1. Y2ReB6 [Pbam]: r2SCAN C11 477 GPa, C12 66.3 GPa, C13 104 GPa, C22 472 GPa, C23 101 GPa, C33 417 GPa
2. calcium tellurate (CaTeO₄) [I4₁/a]: r2SCAN C16 -18.4 GPa
3. Sn₃GaPt₂Ba₂ [Cm]: r2SCAN C44 49.0 GPa, C55 20.4 GPa, C66 15.4 GPa, C15 2.9 GPa, C25 -1.4 GPa, C35 0.2 GPa
4. Au₂PdV [P2₁/m]: r2SCAN C11 213 GPa, C12 141 GPa, C13 106 GPa, C22 191 GPa, C23 129 GPa, C33 215 GPa
5. Ni6Co3S8 [Imm2]: r2SCAN C44 54.2 GPa, C55 49.7 GPa, C66 31.9 GPa
6. WMgYNaO₆ [P2₁]: r2SCAN C44 81.6 GPa, C55 79.9 GPa, C66 79.4 GPa, C15 3.6 GPa, C25 -1.3 GPa, C35 7.5 GPa
7. AlFeGe [I4mm]: r2SCAN C11 190 GPa, C12 107 GPa, C13 93.6 GPa, C33 239 GPa, C44 126 GPa, C66 98.5 GPa
8. AlZn₂Cu₈ [C2/m]: r2SCAN C11 232 GPa, C12 136 GPa, C13 72.3 GPa, C22 173 GPa, C23 136 GPa, C33 235 GPa